Simulation summary

C4H10Cl4S2Te [#4]
functional: DFT-HSE06
computed direct band gap: 3.14 eV
computed SOC-corrected band gap: 2.88 eV
computed direct band gap with SOC: 2.88 eV